Calculated properties

IrSiTe3 (space group R-3); vdW-DF3-opt2; volume of the unit cell (hexagonal axes): 784.5 Å³; number of formula units Z: 6
Cd$_{2}$Cu$_{4}$Zn (space group R$\bar{3}$); DFT (r2SCAN); volume of the unit cell (hexagonal axes): 1807 Å³; number of formula units Z: 18
ordered GaAs$_{0.4}$Sb$_{0.6}$ (space group Imm2); DFT (PBEsol); cell volume: 521.8 Å³; number of atoms in the cell: 20; volume per atom: 26.09 Å³
GaI$_{5}$Rb$_{4}$ (space group I4); DFT (PBEsol); unit cell volume: 912.9 Å³; number of atoms in the cell: 20
As$_{3}$Cl$_{2}$ISr$_{6}$ (space group C2/m); DFT (PBEsol); volume of the conventional unit cell: 763.2 Å³; number of formula units Z: 2
Ag$_{2}$HgSeSiTe$_{3}$ (space group Cm); PET-OMat-S (machine-learned potential); unit cell volume: 495.6 Å³; number of atoms in the cell: 16
Hf$_{3}$LiSe$_{6}$ (space group P$\bar{3}$m1); r²SCAN+rVV10; cell volume (Z = 1): 228.5 Å³
Ag$_{2}$SbY (space group P6$_{3}$/mmc); MS0; volume of the conventional unit cell (8 atoms): 176.2 Å³
Al7O2F17 (space group Cc); DFT (r2SCAN); volume of the unit cell: 1091 Å³; number of formula units Z: 4; volume per atom: 10.49 Å³
K2B4O7 (space group P-1); DFT (r2SCAN); cell volume V: 619.3 Å³; number of atoms in the cell: 52; volume per atom: 11.91 Å³
ordered Cd$_{0.75}$Zn$_{0.25}$O (space group Pm); optB88-vdW; unit cell volume: 125.1 Å³; number of atoms in the cell: 8; volume per atom: 15.64 Å³
AsB$_{5}$P$_{2}$Sb$_{2}$ (space group R3m); DFT (r2SCAN); cell volume (hexagonal axes, 30 atoms): 438.1 Å³
Mn2IrGe (space group P4/mmm); DFT (r2SCAN); unit cell volume: 56.27 Å³; number of formula units Z: 1; volume per atom: 14.07 Å³
cadmium telluromolybdate (space group P$\bar{4}$2$_{1}$m); SCAN; unit cell volume (Z = 2): 252.0 Å³
GaH$_{7}$RbSm (space group P2$_{1}$/c); DFT (r2SCAN); volume of the conventional unit cell (40 atoms): 528.4 Å³; volume per atom: 13.21 Å³
FeNi$_{2}$V (space group P4/mmm); PET-OMat-S (machine-learned potential); unit cell volume: 45.27 Å³; number of atoms in the cell: 4
chromium disulfide (space group Pa$\bar{3}$); TM; unit cell volume (Z = 4): 184.7 Å³
Zr6CoIn2 (space group P-62m); DFT (r2SCAN); volume of the unit cell (Z = 1): 194.0 Å³
Bi$_{6}$Ga$_{5}$In (space group P3m1); hybrid DFT (HSE06); unit cell volume (Z = 1): 397.6 Å³
MoCoB4 (space group P-6m2); DFT (r2SCAN); unit-cell volume (Z = 1): 51.78 Å³; volume per atom: 8.630 Å³
CdCu$_{2}$In$_{2}$S$_{2}$Se$_{3}$ (space group Cm); vdW-DF2; unit cell volume: 540.9 Å³; number of atoms in the cell: 20
AgPtTe$_{4}$ (space group P2/m); DFT (r2SCAN); unit cell volume: 160.2 Å³; number of atoms in the cell: 6
ZnSe (space group P3m1); PET-OMAD-S (machine-learned potential); unit cell volume (Z = 8): 358.0 Å³
AgLiN$_{2}$Pb (space group P$\bar{4}$m2); DFT-LDA; cell volume (Z = 1): 72.81 Å³